Calculated properties

1. ZnCoF$_{5}$ (C2/c): r²SCAN+U Néel temperature T$_{N}$ 18 K, magnetic transition temperature from mean-field theory (MFT) 65 K, Weiss temperature θ$_{W}$ -87 K, magnon band width 9.8 meV, spin-wave velocity v$_{sw}$ (maximum) 5.1 km/s
2. Ba$_{2}$CaCeGd$_{2}$Cu$_{2}$Ti$_{2}$O$_{14}$ (P4mm), 155Gd Mössbauer spectrum: r2SCAN average Mössbauer isomer shift (IS) referenced to a source in a matrix of SmPd$_{3}$ 0.60 mm/s
3. Ca$_{2}$MgAl$_{2}$Si$_{3}$O$_{12}$ (001) surface (P$\bar{1}$), terminated by O over O and O, from the bulk band edges: r2SCAN surface electron affinity (EA) 0.99 eV
4. RhPtSb$_{2}$ (P$\bar{3}$m1): r2SCAN shear modulus 46.7 GPa, Young modulus 127 GPa, Poisson's ratio 0.36, crystal density 11.3 g/cm^3, bulk modulus of elasticity 148 GPa, universal anisotropic index 0.41
5. LaSnSbO6 (P312), temperature: 300, grain: 20: r2SCAN lattice thermal conductivity along the c axis at 300 K (BTE, r2SCAN) 6.58 W/(m·K)
6. WCr7 (R-3m): r2SCAN mean Bader charge on tungsten atoms -0.71 e, mean Bader charge on chromium atoms 0.10 e
7. La3Ga4 (R-3), (3-2-12) surface: r2SCAN surface energy 0.88 J/m^2
8. Ir$_{2}$Cd$_{3}$H$_{12}$ (P1): r2SCAN ΔE$_{f}$ -0.10 eV atom⁻¹
9. RuGa3 (P42/mnm): r2SCAN B/G ratio 1.73, longitudinal wave speed c$_{L}$ 5.44 km/s, v$_{t}$ 3.11 km/s, mean sound speed 3.46 km/s, Θ$_{D}$ 396 K, κ$_{ph}$,min 0.96 W/(m·K)
10. TiPt$_{5}$Ga (P4/mmm): r2SCAN worst-axis ρ$_{0λ}$ 33.5 ×10⁻¹⁶ Ω m²
11. Y$_{3}$CoRh (P2$_{1}$/m): r2SCAN volume 23.2 A^3/atom
12. ScNiRu2C (P4/mmm): r2SCAN mean Bader charge on scandium atoms 1.60 e, mean Bader charge on nickel atoms 0.04 e, mean Bader charge on ruthenium atoms -0.29 e, mean Bader charge on carbon atoms -1.07 e